With HSE, we obtain for carbon replacing oxygen (C_{O}) in monoclinic Bi2O2(SO4) (C2/c) (Wyckoff site 8f, x = 0.09, y = 0.36, z = 0.78) (remark: further charges may be stable) a (+4/−2) transition level above the valence band of 2.32 eV and a (+4/−2) transition level below the conduction band of 1.71 eV.
Calculations on aluminum replacing magnesium (Al_{Mg}) in cubic ordered Mg0.25Cd0.75S (P-43m) with r2SCAN+rVV10 with HSE06 band edges yield a (+1/0) donor level above the valence band of 2.65 eV and a donor ionization energy (+1/0) of 0.04 eV.
Calculations on O on N's site next to interstitial H in Si2N2O (Cmc21) with r²SCAN (remark: O_N–H_i(+2) is lower with its parts further apart) yield a (+2/0) transition level above the valence band of 1.20 eV.
With HSE, we obtain for the hydrogen interstitial (H_{i}) in orthorhombic BaIn2Se4 (Fddd) a (+1/−1) transition level above the valence band of 1.82 eV and a (+1/−1) transition level below the conduction band of 0.85 eV.
Calculations on interstitial nitrogen (N_{i}) in hexagonal magnesium cyanamide (P6_3/mmc) with DD-RSH-CAM (remark: further charges may be stable) yield a (+1/0) donor level above the valence band of 1.30 eV, a donor ionization energy (+1/0) of 5.32 eV, an acceptor ionization energy (0/−1) of 3.54 eV, a (0/−1) acceptor level below the conduction band of 3.07 eV, a (−1/−3) transition level above the valence band of 4.88 eV and a (−1/−3) transition level below the conduction band of 1.74 eV.
Measurements on Ga2O3 (β, C2/m) find a defect level below the conduction band of 28.5 meV, or 0.0285 eV (single crystal, for Si, donor, Si concentration 1.43e17 cm-3, temperature-dependent Hall effect). Calculations on silicon replacing gallium (Si_{Ga}) in α-gallium(III) oxide with r2SCAN with HSE06 band edges (remark: further charges may be stable) yield a (+1/0) donor level above the valence band of 4.60 eV and a donor ionization energy (+1/0) of 0.02 eV.
Calculations on the silicon-oxygen pair (Si_{Zr}–O_{i}) in baddeleyite (zirconium dioxide) with PBE0 yield a (+1/0) donor level above the valence band of 1.68 eV and a (0/−2) transition level above the valence band of 2.77 eV.
Calculations on magnesium replacing scandium (Mg_{Sc}) in trigonal FrSc(SeO4)2 (P-3) with HSE (remark: further charges may be stable) yield a (+1/0) donor level above the valence band of 0.55 eV, a donor ionization energy (+1/0) of 5.67 eV, an acceptor ionization energy (0/−1) of 0.99 eV and a (0/−1) acceptor level below the conduction band of 5.22 eV.
Calculations on nitrogen replacing oxygen (N_{O}) in tetragonal Ba2OTe (P4/nmm) with HSE yield a (+2/+1) double donor level above the valence band of 0.53 eV, a (+2/+1) double donor level below the conduction band of 2.07 eV, a (+1/0) donor level above the valence band of 0.79 eV, a donor ionization energy (+1/0) of 1.81 eV, an acceptor ionization energy (0/−1) of 1.86 eV and a (0/−1) acceptor level below the conduction band of 0.75 eV.
Calculations on F vacancy in Ba(AsF6)2 (P1) (site 1a at 0.89 0.35 0.21) with r2SCAN+rVV10 with HSE06 band edges yield a (+1/0) donor level above the valence band of 4.22 eV, a donor ionization energy (+1/0) of 3.84 eV, an acceptor ionization energy (0/−1) of 5.03 eV and a (0/−1) acceptor level below the conduction band of 3.02 eV.
Calculations on the hydrogen interstitial (H_{i}) in orthorhombic PtGeSe (Pca2_1) with r2SCAN with HSE06 band edges yield a (+1/0) donor level above the valence band of 0.85 eV and a donor ionization energy (+1/0) of 0.01 eV.
With r2SCAN with HSE06 band edges, we obtain for the hydrogen interstitial (H_{i}) in beta-RbNdMo2O8 (remark: 4f levels left out) a (+1/0) donor level above the valence band of 3.93 eV, a donor ionization energy (+1/0) of 1.20 eV, an acceptor ionization energy (0/−1) of 4.48 eV and a (0/−1) acceptor level below the conduction band of 0.65 eV.
Calculations on nitrogen replacing selenium (N_{Se}) in rhombohedral Bi2MgSe4 (R-3m) (on the 6c site with fractional coordinates (0, 0, 0.13)) with r2SCAN+rVV10 with HSE06 band edges yield an acceptor ionization energy (0/−1) of 0.01 eV and a (0/−1) acceptor level below the conduction band of 1.19 eV.
Calculations on iridium replacing hafnium (Ir_{Hf}) in amorphous O66.67Hf33.33 (mean across sites) with r²SCAN (remark: the same calculation in HSE06 failed its lab check; a learned potential made the glass) yield a (+1/0) donor level above the valence band of 1.16 eV, an acceptor ionization energy (0/−1) of 1.84 eV, a (−1/−2) double acceptor level above the valence band of 2.93 eV, a (−2/−3) triple acceptor level above the valence band of 2.84 eV and a (−1/−3) transition level above the valence band of 2.89 eV.
With HSE, we obtain for the sulfur-nitrogen pair (S_{N}–N_{i}) in α-gallium(III) nitride (remark: S_N–N_i(+4) has rearranged away from the named sites; S_N–N_i(+4) may not be converged; the host may rearrange around S_N–N_i(+2)) a (+4/+2) transition level above the valence band of 0.20 eV and a (+4/+2) transition level below the conduction band of 3.00 eV.
With HSE, we obtain for the fluorine-vacancy pair (F_{O}–Va_{La}) in A-type lanthana (remark: the host may rearrange around F_O–v_La(+1); the host may rearrange around F_O–v_La(0); F_O–v_La can rearrange into a lower defect) a (+1/0) donor level above the valence band of 0.97 eV and a donor ionization energy (+1/0) of 4.34 eV.
Calculations on a vacant silicon site (Va_{Si}) in orthorhombic MgSi2B12 (Pnma) (on the 4c site with fractional coordinates (0.08, 0.25, 0.87)) with r2SCAN with HSE06 band edges yield a (+2/0) transition level above the valence band of 0.65 eV, a (+2/0) transition level below the conduction band of 1.99 eV, an acceptor ionization energy (0/−1) of 1.22 eV, a (0/−1) acceptor level below the conduction band of 1.42 eV, a (−1/−2) double acceptor level above the valence band of 1.90 eV and a (−1/−2) double acceptor level below the conduction band of 0.74 eV.
Calculations on antimony replacing germanium (Sb_{Ge}) in tetragonal Sr3GeO5 (P4/ncc) with HSE yield a (+1/−1) transition level above the valence band of 2.58 eV and a (+1/−1) transition level below the conduction band of 2.04 eV.
Calculations on nickel replacing indium (Ni_{In}) in monoclinic BaIn2O4 (P2_1/m) (reduced coordinates (0.84, 0.25, 0.89), position 2e) with HSE yield a (+1/0) donor level above the valence band of 0.85 eV, a donor ionization energy (+1/0) of 2.85 eV, an acceptor ionization energy (0/−1) of 1.65 eV and a (0/−1) acceptor level below the conduction band of 2.06 eV.
With r2SCAN with HSE06 band edges, we obtain for interstitial Cd in Rb2Cd(SeO3)2 (R-3m) (remark: further charges may be stable) a (+2/0) transition level above the valence band of 2.73 eV and a (+2/0) transition level below the conduction band of 2.72 eV.
With r2SCAN+rVV10 with HSE06 band edges, we obtain for fluorine replacing selenium (F_{Se}) in monoclinic InSbSe (Cm) (Wyck. 2a, frac. coords. 0.89 0 0.22) (remark: further charges may be stable) a (+1/−1) transition level above the valence band of 1.03 eV and a (+1/−1) transition level below the conduction band of 0.48 eV.
With r2SCAN+rVV10 with HSE06 band edges, we obtain for fluorine replacing selenium (F_{Se}) in beta-NaFeO2-type lithium indium selenide (Wyck. 4a, frac. coords. 0.08 0.12 0.37) a (+1/−1) transition level above the valence band of 1.58 eV and a (+1/−1) transition level below the conduction band of 1.08 eV.
With r2SCAN with HSE06 band edges, we obtain for fluorine replacing oxygen (F_{O}) in tetragonal SrAu2O4 (I4_1/a) (remark: further charges may be stable) a (+1/0) donor level above the valence band of 1.89 eV, a donor ionization energy (+1/0) of 1.36 eV, an acceptor ionization energy (0/−1) of 2.63 eV and a (0/−1) acceptor level below the conduction band of 0.63 eV.
With HSE, we obtain for N on O's site in LuY3O6 (C2) (site 4c at 0.14 0.38 0.26) (remark: further charges may be stable) a (+3/+2) triple donor level above the valence band of 1.07 eV, a (+3/+2) triple donor level below the conduction band of 4.52 eV, a (+2/0) transition level above the valence band of 1.70 eV, a (+2/0) transition level below the conduction band of 3.89 eV, an acceptor ionization energy (0/−1) of 2.35 eV and a (0/−1) acceptor level below the conduction band of 3.24 eV.